DFT results

compound & symmetry & theory & result \\
\hline
AgAs$_{3}$Ge$_{2}$ & No. 9 & r2SCAN & electric field gradient V$_{zz}$ at Ag 2.14 ×10²¹ V/m²; quadrupole asymmetry parameter for silver 0.69 \\
La-Rh-Ga compound LaRh$_{3}$Ga$_{2}$ & No. 191 & r2SCAN & electric field gradient V$_{zz}$ at La 10.7 ×10²¹ V/m²; quadrupole asymmetry parameter for lanthanum 0.00; abs(C$_{Q}$) for La 53.3 MHz; frequency of the uppermost La NQR line 11.4 MHz; electric field gradient V$_{zz}$ at Rh -7.26 ×10²¹ V/m²; quadrupole asymmetry parameter for rhodium 0.67 \\